First-principles data

compound; symmetry; system; functional; remark; formation enthalpy [eV per atom]
AgLiZr; P4/nmm; -; DFT-r2SCAN; -; 0.01
V3MnP2; I4mm; -; MS-B86bl; -; -0.66
CrSc2S4; C2/m; -; DFT-HSE06; -; -1.82
AlGeO3; P-31m; -; DFT-HSE06; -; -2.35
SnCuO3; Pnma; -; DFT-r2SCAN; -; -1.24
Ni4PbTl3O14; R-3m; -; DFT-r2SCAN; -; -0.88
AuCuRhMg; F-43m; -; DFT-r2SCAN; -; -0.29
Y4Sb2S3; P-3m1; -; DFT (LDA); doubtful: it includes the strain energy of another functional's geometry; -1.65
LaIr3; R-3m; -; HSE06, corrected for spin-orbit coupling; -; -0.58
BiTl2O5; C2/c; -; DFT-r2SCAN; -; -0.86
Li2HgSnTeSe3; Cm; -; PET-OMat-S (machine-learned potential); -; -0.64
ZnHg3SeSTe2; P3m1; (2,2) superlattice; DFT-r2SCAN; -; -0.29
InZnBa4; P4/mmm; -; r²SCAN+rVV10; -; -0.28
Al2InAg6; C2/c; -; DFT-r2SCAN; -; 0.01
HfLa3N2; I4/mmm; -; RPA@r²SCAN; -; -0.89
CuAsO4; C2/m; -; r²SCAN+rVV10; -; -0.98